According to DFT-PBEsol, Be4Se3O [P-43m, No. 215] (-1% uniaxial strain along [110]) has a lowest Γ-point phonon frequency excluding acoustic modes (imaginary reported as negative) of 142.7 cm^-1, an average high-frequency dielectric constant of 6.209 and a directionally averaged long-wavelength refractive index of 2.492.
According to a dielectric-dependent hybrid + spin-orbit coupling, the β-AlIn0.5Ga0.5O3/β-Ga2O3 interface, coherently strained to (−201)-oriented β-Ga2O3 (remark: this method failed a lab check: barrier for holes) has a ΔE_v (β-AlIn0.5Ga0.5O3 relative to β-Ga2O3) of 0.217 eV.